compound  symmetry  system  theory  remark  E_form [eV/atom]  experiment
CaYNi₂  P4/mmm  -  DFT (r2SCAN)  -  -0.15  -
V2Mn3Ge3  P63/mcm  -  DFT (r2SCAN)  -  -0.30  -
UAs₂O₆  P-3m1  -  hybrid DFT (HSE06)  doubtful: it includes the strain energy of another functional's geometry  -1.72  -
Zn₂Cd₃HgS₄Se₂  P1  -  DFT (PBEsol)  -  -0.59  -
ZnBiO2I  I4mm  -  hybrid DFT (HSE06)  -  -1.06  -
Al₂SbAs  I-42d  -  HSEsol  -  -0.42  -
Rh₃In  P6₃/mmc  -  r2SCAN+SOC  -  -0.20  -
BeHgMg2S4  R3m  -  DFT (LDA)  -  -1.02  -
AgInGa  Ima2  -  PET-OMAD-S (machine-learned potential)  -  0.00  -
VNi5Ga4  P4/mmm  -  DFT (r2SCAN)  -  -0.32  -
silver(I) dichromate (Ag₂Cr₂O₇)  P-1  -  DFT (r2SCAN)  -  -1.38  formation enthalpy -1218 kJ/mol (298 K)
Rb2ZrI6  Fm-3m  -  DFT (r2SCAN)  -  -1.57  -
Zn2GeO4  R-3  -  LAK  -  -1.83  -
Cs₂Ni₂PaS₄  C2/m  -  DFT (r2SCAN)  -  -1.30  -
Ba₂SBr₂  R-3m  -  rev-vdW-DF2  -  -2.35  -
SrAu₂PdGe  Imm2  -  hybrid DFT (HSE06)  -  -0.58  -
SrTi2Bi2O  P4/mmm  -  DFT (r2SCAN)  -  -1.36  -
La(NO₃)₃  P2₁/c  -  r2SCAN+rVV10  -  -1.09  La(NO3)3 (phase not stated): formation enthalpy -1254 kJ/mol
Y₂GaS  Cmcm  -  DFT (r2SCAN)  -  -1.54  -
Ca₂HfZrAs₄  P2/m  -  DFT (r2SCAN)  -  -1.38  -
ZrAl2  Fd-3m  -  DFT (r2SCAN)  -  -0.60  ZrAl2 (P63/mmc): formation enthalpy -40.8 kcal/mol (298 K)
Ga₃C  P-1  -  DFT (r2SCAN)  -  0.05  -
BaCaFeN₂  C2/m  -  DFT (r2SCAN)  -  -0.76  -
Pd₃AuIn  C2/c  -  DFT (LDA)  doubtful: it includes the strain energy of another functional's geometry  -0.34  -
Ti₃Mo₂Ge₃C₈  P3m1  -  DFT (r2SCAN)  -  0.18  -
Al₄AsSb₃  R3m  -  DFT (r2SCAN)  -  -0.33  -
AgSe₂  Pa-3  -  DFT (r2SCAN)  -  -0.09  -
TaTi₂O₆  P-31c  -  MACE-MPA-0 (machine-learned potential)  -  -3.03  -
HfZrB₄  P6/mmm  superlattice with 1/1 periodicity  optB88-vdW  -  -1.01  -
NbTiMoSe₆  P3m1  -  rVV10  -  -0.77  -
RuCu₈Al₃  P3m1  -  MACE-MPA-0 (machine-learned potential)  -  -0.17  -
Mg₃Pd₃In  R-3m  -  DFT (r2SCAN)  -  -0.62  -